Simulation summary

r2SCAN shifted to the HSE06 gap gives K4V2O5Se2 (space group C2/m) a calculated excess of the optical onset over the energy gap of 0.19 eV, an absorption threshold for vertical transitions at α = 10 μm⁻¹ of 2.69 eV, an α_dir(589 nm) of 0.00 per μm and a η_max of an ideal 0.5 μm thick solar cell (direct transitions only) of 12.7 %. r2SCAN shifted to the HSE06 gap gives Li2SrHgF8 (space group P-1) a calculated excess of the optical onset over the energy gap of 0.01 eV and a η_max of an ideal 0.5 μm thick solar cell (direct transitions only) of 29.6 %. r2SCAN shifted to the HSE06 gap gives Cs2CuPdO4 (space group Amm2) a calculated excess of the optical onset over the energy gap of 0.03 eV, an absorption threshold for vertical transitions at α = 10 μm⁻¹ of 1.62 eV and a η_max of an ideal 0.5 μm thick solar cell (direct transitions only) of 24.4 %.